Simulation summary

Within DFT-r2SCAN, BiPdSbO6 (space group P-31c, no. 163) is found to have a per-atom electron population of the occupied Sb(5s) states of 0.7, an antimony 5s band centre (filled states only, valence band top at zero) of -8.02 eV, a per-atom electron population of the occupied Sb(5p) states of 1.0, an antimony 5p band centre (filled states only, valence band top at zero) of -4.99 eV, a per-atom electron population of the occupied O(2p) states of 5.0 and an oxygen 2p band centre (filled states only, valence band top at zero) of -3.09 eV.
rhombohedral perovskite PrAlO3 was studied in PBE0 (remark: 4f levels left out), where its theoretical E_g (direct) equals 6.33 eV.
Pr3Co3Ga (space group Cmcm) was studied in r²SCAN+DMFT at 600 K with a fixed double counting (remark: 4f levels left out), where its spectral weight on magnetic ions normalised to the total at the poorer edge of the DMFT energy gap, assigned 0 if there is no gap or a broad band sets it equals 0.00 %.
S on Cd's site in Mg4CdS5 (space group I-4m2) was studied in r²SCAN with HSE06 band edges, where its trap level E_t − E_v (1−/2−) equals 2.46 eV and its trap depth E_c − E_t (1−/2−) equals 1.28 eV.
Within r²SCAN+U, ZnNiFe4O8 (space group R3m, no. 160) (T = 300 K) is found to have a wavenumber below which vibrational modes carry 50% of the heat current of 70 cm^-1 and a wavenumber below which vibrational modes carry 90% of the heat current of 244 cm^-1.
Within r²SCAN shifted to the HSE06 gap, Cs2RbVO4 (space group P21/m, no. 11) is found to have a RI at 589 nm (along b) of 1.76, a refractive index for 589 nm light polarised at an angle of 16° to the a-axis of 1.77 and a RI at 589 nm (15° from the c axis) of 1.78.
K3BiOs2O9 (space group P-3m1) was studied in DFT-r2SCAN, where its theoretical electronic band gap equals 0.00 eV.
Within DFT-r2SCAN, Rb2BaCd2S4 (space group C2/m, no. 12) is found to have an atomic volume of 31.0 Å³/atom.
Within r²SCAN+rVV10, trigonal SiTe2 (01-11) on top of cubic TiN (100) is found to have a work of separation of 0.912 J/m², a minimum distance across the interface d_min of 2.83 Å and a Φ(SiTe2) − Φ(TiN) of 2.01 eV.
Within r²SCAN+SOC, a neutral Al antisite on the Zn site (AlZn) in PtZn2Al (space group P63/mmc, no. 194) (supercell size: 32 atoms) is found to have a near-Fermi-level density of states (DOS, window half-width ≈ 0.4 eV) of 0.200 states/eV per atom.
Ti6AlGe (space group P-6m2) was studied in DFT-r2SCAN, where its mass per unit volume equals 4.95 g cm⁻³, its E_hull (compound itself excluded from the hull) equals 34 meV atom⁻¹, its E_coh equals 4.81 eV per atom and its density of states at the Fermi level equals 0.61 per eV per atom.
Within GFN1-xTB (tight binding), ordered AlP0.4As0.6 (space group Imm2, no. 44) is found to have an atomic volume of 21.5 Å³/atom.